| Compound | Symmetry | Method | Average Bader volume of Sc [Å³] | Average Bader volume of Co [Å³] | Average Bader volume of Si [Å³] |
|---|---|---|---|---|---|
| ScCoSi2 | Immm | r2SCAN meta-GGA | 10.6 | 15.1 | 16.2 |